Computed values

compound	symmetry	case	functional	remark	theoretical band gap Eg [eV]	measured
hexagonal NaLiNb2O4	No. 187	2 + 2 superlattice	hybrid DFT (HSE06)	-	2.4	-
tetragonal CuGa3As2Se2	No. 115	-	DFT (r2SCAN)	-	0.3	-
tetragonal LiSc2O3	No. 139	-	DFT (r2SCAN)	-	0.0	-
Ra2Mg2SbPH2	Pm	-	r2SCAN+rVV10	-	2.0	-
orthorhombic NaCo2FeF8	No. 65	-	hybrid DFT (HSE06)	-	2.9	-
tetragonal OsO4	No. 121	at 2 GPa	DD-r2SCANH	-	6.0	-
Lu2Zr2S7	Fd-3m	-	DFT (LDA)	doubtful: the gap is so narrow that the bands may be crossed or inverted	0.1	-
V2OCl4	P-1	-	r2SCAN+U+rVV10	-	0.3	-
monoclinic Sr2Ge2Se5	No. 14	-	hybrid DFT (HSE06)	-	2.1	-
triclinic C8H26Al2N4	No. 2	at 1.5 GPa	DSH	-	7.0	-
MgAgAs-type HfNiSn	-	-	r2SCANh	-	0.8	band gap = 0.22 eV (half-Heusler, approximate, undoped)
Rb2ZnTe2	Ibam	-	hybrid DFT (HSE06)	-	3.0	-